DFT results

| compound | space group | theory | unit-cell volume [Å³] | number of formula units Z | volume per atom [Å³] |
|---|---|---|---|---|---|
| hexagonal ZnTe | P6₃mc | Stillinger-Weber (force field) | 113.6 | 2 | 28.39 |